* Ga7 Pt3 (Im-3m), neutral Pt vacancy (V_Pt), Pt-rich: r²SCAN formation energy 2.65 eV
* Br5 I1 Zr2 (Amm2), neutral I vacancy (V_I), 32-atom cell, from the pure elements: r2SCAN+D3(BJ)+SOC (remark: doubtful: it includes the strain energy of another functional's geometry) formation energy 3.65 eV
* Al4 Pd1 Pt3 Sr2 (P-4m2), neutral Sr vacancy (V_Sr), 30-atom cell, from the pure elements: vdW-DF2 (remark: doubtful: it includes the strain energy of another functional's geometry) formation energy 2.25 eV
* stannite-type CuZn2GaS4, neutral Cu vacancy (V_Cu), Cu-rich: r²SCAN formation energy 0.93 eV